With HSE06, we obtain for F6 Li5 Na1 [#12] a calculated bandgap of 10.8 eV.